DFT results

At the r2SCAN level, HgZn7S6Se2 (P3m1) shows a calculated max. energy gap near E_F of 1.427 eV and a calculated energy of the lowest unoccupied state relative to the highest occupied state of 1.427 eV.
According to RS-DDH, C10H24P2O4 (C2/m) has a calculated minimum direct energy gap of 7.095 eV.
At the r2SCAN shifted to the HSE06 gap level, K2BaPuO4 (P2/m) shows a RI (long-wavelength limit) of 1.84, an electronic contribution to the dielectric constant of 3.38, a n at 589 nm of 1.87, an optical birefringence (λ → ∞) of 0.153, a Δn at 589 nm of 0.172 and an Abbe value of 31.
At the r2SCANh level, KNbO3 (R-3) shows an electronic contribution to the dielectric constant of 3.46, a min ω_opt(Γ) of 119 1/cm and a max. Gamma-point phonon frequency (incl. LO/TO splitting) of 818 1/cm. Experimentally, KNbO3 (Amm2) has an electronic permittivity of 4.69.
According to HSE06 with spin–orbit coupling, holes in Na3AuO2 (P42/mnm) (remark: The holes are so heavy that they may hop rather than move in bands, which the calculation assumes) has a Seebeck coefficient at 900 K and a carrier concentration of 1e+18 cm⁻³ of 806 uV/K, a Seebeck coefficient at 900 K and a carrier concentration of 1e+19 cm⁻³ of 608 uV/K, a Seebeck coefficient at 900 K and a carrier concentration of 1e+20 cm⁻³ of 410 uV/K and a Seebeck coefficient at 900 K and a carrier concentration of 1e+21 cm⁻³ of 212 uV/K.
According to AM05, Mg2HfTiO6 (R3) (remark: doubtful: it includes the strain energy of another functional's geometry) has a formation energy referenced to the R-3 phases of MgTiO3 and MgHfO3 of 3.997 meV atom⁻¹.
At the r2SCAN level, NbNi2Pd3 (Cmmm) shows a PDOS(E_F) of niobium 4d orbitals per eV per atom of Nb of 0.96, a PDOS(E_F) of nickel 3d orbitals per eV per atom of Ni of 0.91 and a PDOS(E_F) of palladium 4d orbitals per eV per atom of Pd of 0.29.
At the r2SCAN+rVV10 level, KTl2TmCl6 (R-3) shows a hole effective mass in the ab plane of 3.2 m_e and a hole effective mass along the c axis of 6.1 m_e.
According to HSE06, SnS2 (Fd-3m) has a calculated bandgap of 2.15 eV. When SnS2 (hexagonal, P-3m1) is measured, the band gap is 2.3 eV.
At the r2SCAN level, CaAg2Sn (Pmmn) shows an atomic volume of 22.7 Å3/atom.
At the HSE06 level, HfZr5GaSb2 (Amm2) ((001) plane strained biaxially by -2%) shows a density of states within about 0.2 eV of the Fermi energy of 0.263 states/eV per atom, a strain-induced change in total energy of 12.52 meV atom⁻¹ and a mean in-plane stress (negative in compression) of -4.695 GPa.
At the HSEsol level, Hf2GaC (R3m) (remark: doubtful: it includes the strain energy of another functional's geometry) shows a total energy with respect to the P63/mmc structure of 37.79 meV atom⁻¹.
According to HSE06, Ba3Hf2S7 (I4/mmm) has a cell parameter a of 4.958 Å, a unit-cell parameter c of 25.54 Å, a crystallographic density D_x of 5.255 g/cm³ and a mean nearest-neighbour (NN) spacing of 2.675 Å.
According to r2SCAN with spin–orbit coupling, CoRuSe4 (P2_1/c) has an orbital magnetic moment of cobalt with spins along the b axis of 0.050 Bohr magnetons.
According to r2SCAN, Fe3Pt4Cu2 (C2/m) has an electric field gradient V_zz at Cu of 2.23 ×10²¹ V/m², an EFG asymmetry parameter η at the Cu site of 0.51, an absolute value of the nuclear quadrupole coupling constant of copper of 11.8 MHz and a highest Cu NQR frequency of 6.17 MHz.
At the r2SCAN level, NaAs (P2_12_12_1) shows a highest polar longitudinal optical phonon frequency of 230 1/cm.
According to HSE06, Ba2SrTe3 (P-3m1) has a calculated bandgap of 2.30 eV.
According to r2SCAN, SrLa2F8 (Cm) (remark: signs depend on the cell's orientation) has an electronic contribution to the electro-optic coefficient r13 of 0.02 pm/V, an electronic contribution to the electro-optic coefficient r11 of -0.02 pm/V, an electronic contribution to the electro-optic coefficient r33 of -0.10 pm/V, an electronic contribution to the electro-optic coefficient r21 of 0.00 pm/V, an electronic contribution to the electro-optic coefficient r53 of 0.06 pm/V and an electronic contribution to the electro-optic coefficient r42 of -0.05 pm/V.
At the r2SCAN with HSE06 band edges level, a substitutional C impurity at the O site (C_{O}) in quartz-type BAsO4 (P3_121) (crystallographic site 6c, frac. coords. [0.13, 0.72, 0.29]) (remark: further charges may be stable) shows a zero-phonon line energy E_ZPL for capture of an electron by the defect with charge +2 of 3.65 eV, a relaxation energy E_rel (electron capture, initial charge +2) of 2.15 eV, an emission maximum assuming radiative electron capture by a center of charge +2 of 1.49 eV and a luminescence band width at 300 K for capture of an electron by the defect with charge +2 of 0.89 eV.
At the PBEsol level, L10 VPt (+2% strain applied along the [001] axis) (remark: without LO-TO splitting) shows an ω_max(Γ) of 217 1/cm.
According to r2SCAN, Au6SnSb (I4/mmm) has a PDOS(E_F) of gold 5d orbitals per eV per atom of Au of 0.051, a PDOS(E_F) of tin 5s orbitals per eV per atom of Sn of 0.066, a PDOS(E_F) of tin 5p orbitals per eV per atom of Sn of 0.25, a PDOS(E_F) of antimony 5s orbitals per eV per atom of Sb of 0.026 and a PDOS(E_F) of antimony 5p orbitals per eV per atom of Sb of 0.31.
According to r2SCAN, Na3SiO3(OH)·H2O (P21/c) has a C11 of 91.7 GPa, a C12 of 42.4 GPa, a C13 of 36.2 GPa, a C22 of 108 GPa, a C23 of 33.6 GPa and a C33 of 67.2 GPa.
According to r2SCAN, SnReF6 (Fm-3m) has a net spin moment of 0.00 μB per atom.
At the PET-MAD-S 1.6 (machine-learned potential) level, LaAgSi (I4_1md) ((001) plane strained biaxially by +2.4%) shows a frequency of the lowest Γ-point optical mode (negative values denote imaginary frequencies) of 62.64 1/cm.